Pd5Zn [R32, No. 155] / r2SCAN / convex hull distance ΔE_hull 36 meV per atom / atomization energy per atom 3.87 eV atom⁻¹ / DOS(E_F) 1.35 per eV per atom / γ_band 19.14 mJ/(mol K²) / ρ 11.24 g/cm³
CaScAuZn [P4mm, No. 99] / r2SCAN / convex hull distance ΔE_hull 46 meV per atom / atomization energy per atom 3.34 eV atom⁻¹ / DOS(E_F) 0.57 per eV per atom / γ_band 5.36 mJ/(mol K²) / ρ 6.78 g/cm³ / spin-orbit-corrected formation energy per atom -0.602 eV atom⁻¹